First-principles data

With r²SCAN+D4, we obtain for beryllonite (sodium beryllium phosphate) a lattice parameter along the a axis of 8.088 Å, a b of 7.749 Å, a c-axis lattice parameter of 16.262 Å and a β of 119.77 degrees.

With r²SCAN, we obtain for Zr4SiC2As (#187) a ΔHf of -0.98 eV atom⁻¹.

Calculations on a neutral Ag vacancy in AgHg2InS4 (Cm) (Ag-rich) with r²SCAN+rVV10 yield a formation enthalpy of 1.02 eV.

With GGA-PBEsol, we obtain for Fe6SnGe (P4/mmm) (on the lattice of Fe6GaGe) a lowest zone-center optical phonon frequency (negative if imaginary) of 134.4 cm^-1.